Calculated properties

At the hybrid DFT (HSE06) level, Rb<sub>2</sub>Pb<sub>2</sub>Te<sub>2</sub>Se (C2/m, #12) shows a computed E<sub>g</sub> of 1.4 eV.